Simulation summary

We ran r²SCAN+rVV10 on C10H20N4O3 (space group P-1, no. 2) and found that its formation enthalpy is -0.3 eV atom⁻¹.

When the (100) surface of HfGe2O6 (space group C2/c, no. 15) (O-terminated, with Ge, O and O beneath, from the bulk band edges) is calculated with DFT-r2SCAN, the surface EA is 3.8 eV.

We ran DFT-r2SCAN on NiAuF (space group Cmc2_1, no. 36) and found that its elastic stiffness C44 is 57.6 GPa, its elastic stiffness C55 is 22.9 GPa and its elastic stiffness C66 is 32.1 GPa.

When Al2SbAs (space group Pmn2_1, no. 31) is calculated with the study of doping limits (r²SCAN+rVV10, against HSE06's band edges), the n-type doping limit below the conduction band minimum is -0.34 eV and the p-type pinning energy relative to the VBM is -0.69 eV.